First-principles data

r2SCAN gives V2Rh9Al (#123) an ε″ (interband, 0.5 eV) of 70, an ε″ (interband, 0.75 eV) of 68, an ε″ (interband, 1 eV) of 71, an ε″ (interband, 1.25 eV) of 71, an ε″ (interband, 1.5 eV) of 67 and an ε″ (interband, 2 eV) of 59.

r2SCAN gives ScTaO4 (#14) a formation enthalpy of -3.45 eV atom⁻¹.

r2SCAN predicts that CaZr4N5 (#71) has an ε″ (interband, 0.5 eV) of 14, an ε″ (interband, 0.75 eV) of 34, an ε″ (interband, 1 eV) of 15, an ε″ (interband, 1.25 eV) of 9.1, an ε″ (interband, 1.5 eV) of 5.0 and an ε″ (interband, 2 eV) of 1.6.

r²SCANh gives ordered Cd0.5Zn0.5SiAs2 (#82) a net magnetic moment μ of 0.00 Bohr magnetons per atom.

r2SCAN predicts that cubic perovskite BaRuO3 has a N_5d(E_F) of Ba in states/(eV·Ba atom) of 0.023, a N_4d(E_F) of Ru in states/(eV·Ru atom) of 0.83 and a N_2p(E_F) of O in states/(eV·O atom) of 0.11.

r²SCAN+U shifted to the HSE06 gap gives Co2FeF6 (#12) a direct absorption onset at α = 1 μm⁻¹ of 4.66 eV, a theoretical excess of the optical onset over the energy gap of 1.15 eV, a direct absorption onset at α = 10 μm⁻¹ of 6.61 eV, an α at 589 nm (direct transitions only) of 0.00 per μm and a η_max of an ideal 0.5 μm thick solar cell (direct transitions only) of 0.0 %.

r2SCAN predicts that Be4Si2O7(OH)2 (Cmc21) has a powder d_eff of 0.31 pm/V, a largest nonlinear optical coefficient d with fundamental and second harmonic polarised in the same direction of 0.50 pm/V and a Miller δ of 0.080 pm/V.

r2SCAN predicts that La2Pd15Au2 (R-3m) has a formation enthalpy of -0.38 eV atom⁻¹.